At the DFT (LDA) level, Ga₄NPAs₂ [P4̄2m] shows a unit cell volume of 147.3 Å³, a number of atoms in the cell of 8 and a volume per atom of 18.41 Å³.
At the DFT (r2SCAN) level, Sn₂PdAu [P3m1] shows a unit cell volume of 257.0 Å³ and a number of formula units Z of 3.
At the DFT (r2SCAN) level, Sn₂Hf₅B₈ [P3̄m1] shows a unit cell volume of 186.6 Å³, a number of formula units Z of 1 and a volume per atom of 12.44 Å³.
At the DFT (r2SCAN) level, Rh5Ge7 [I4mm] shows a unit cell volume of 388.8 Å³ and a number of formula units Z of 2.